PBEsol predicts that InScGe2O7 (space group C2) (on the lattice of YScGe2O7) has a transverse speed of sound in a polycrystal of 3.258 km/s and an elastic Debye temperature of 461.6 K.
PBEsol gives BaY2O4 (space group Fd-3m) a transverse speed of sound in a polycrystal of 2.555 km/s and an elastic Debye temperature of 331.7 K.
MACE-MPA-0 (machine-learned potential) predicts that Rh2Cd3In (space group Fmmm) has a transverse speed of sound in a polycrystal of 2.158 km/s and an elastic Debye temperature of 256.0 K.
PBEsol gives MgMnCo2 (space group R-3m) (remark: doubtful) a transverse speed of sound in a polycrystal of 3.207 km/s and an elastic Debye temperature of 467.8 K.
rev-vdW-DF2 predicts that PbGe2Te3 (space group Cm) has a transverse speed of sound in a polycrystal of 1.669 km/s and an elastic Debye temperature of 174.1 K.
r2SCAN gives Cu2CaSiSSe3 (space group Cm) a transverse speed of sound in a polycrystal of 2.007 km/s and an elastic Debye temperature of 240.1 K.